r2SCAN+rVV10 predicts that K2AgVSe4 in Fddd, no. 70 has a Bader partial charge averaged over K sites of 0.83 e, a Bader partial charge averaged over Ag sites of 0.23 e, a Bader partial charge averaged over V sites of 1.41 e and a Bader partial charge averaged over Se sites of -0.82 e.
r2SCAN with HSE06 band edges predicts that arsenic-site molybdenum (MoAs) in zircon-type ScAsO4 in I4_1/amd, no. 141 has a (0/+1) charge transition level above the VBM of 4.26 eV, a (0/+1) charge transition level below the CBM of 1.75 eV, a (-3/-2) charge transition level above the VBM of 5.41 eV and a (-3/-2) charge transition level below the CBM of 0.59 eV.
r2SCAN+rVV10 and r2SCAN predicts that Ag2HgGeTe3S in Cm, no. 8 has an elastic modulus c11 of 44.4 GPa, an elastic modulus c12 of 28.8 GPa, an elastic modulus c13 of 36.0 GPa, an elastic modulus c22 of 65.1 GPa, an elastic modulus c23 of 33.4 GPa and an elastic modulus c33 of 47.5 GPa.
HSE predicts that C2H6AlCl3Se in Pbcm, no. 57 has a theoretical band gap E_g of 6.0 eV.
r²SCAN predicts that CsHg2 in Imma, no. 74 has a (ρλ)_max (worst transport axis) of 35.8 ×10⁻¹⁶ Ω m².
r2SCAN+rVV10 predicts that C8H40N4O16P4 in P21/c has a bulk modulus B of 22 GPa.
r²SCAN gives ErBiGeO5 in Pbca, no. 61 an electron effective mass m_n* (density of states) of 0.54 m_0, a N_c at 300 K of 9.9e+18 per cm³, an energy separation to the next conduction band of 0.32 eV, a hole eff. mass of 4.6 m_0, a density of states effective mass of holes of 6.1 m_0 and an effective DOS N_v (T = 300 K) of 3.8e+20 per cm³.
r²SCAN predicts that Zr2MnIr2CuAl2 in Fmm2, no. 42 has an a-axis lattice constant of 8.714 angstrom, a lattice parameter b of 8.795 angstrom, a unit-cell edge length c of 12.66 angstrom, a theoretical density of 10.12 g/cm3, a ⟨d_NN⟩ of 2.653 angstrom and a shortest Ir–X distance (X in the first shell) of 2.644 angstrom.
r²SCAN predicts that BaBO3 in Pnma has a theoretical minimum direct band gap of 0.98 eV.
r²SCAN predicts that the LiRuIn2 (111) surface in Fm-3m, no. 225 (terminated by a half layer of Li, with In beneath) has a WF of 3.5 eV.
GGA-PBEsol gives SrPb5Te6 in C2/m, no. 12 (lattice parameters set to SrSn5Te6 values) (remark: without LO-TO splitting) a top zone-centre optical mode of 140 cm^-1.
r²SCAN predicts that Ti5Fe3 in P4/mmm has a nearest-neighbour bond length d(Ti–Fe) of 2.55 angstrom.
r²SCAN predicts that Sc3Ir2Ga9 in Immm, no. 71 has a DOS(E_F) (with SOC) of 0.26 per eV per atom.
r2SCAN+rVV10 gives Cs3Ag2HgCl9 in P-3m1, no. 164 an imaginary part of the interband dielectric function at 3 eV of 0.34 and an imaginary part of the interband dielectric function at 5 eV of 0.73.
HSE gives KZnCrTe3 in P21/m a theoretical minimum direct band gap of 1.02 eV and a theoretical SOC-corrected band gap of 0.61 eV.
GGA-PBEsol gives Ti4Ni4In2SbAs in I-4, no. 82 a lowest optical phonon frequency at Γ (imaginary shown as negative) of 105.1 cm^-1.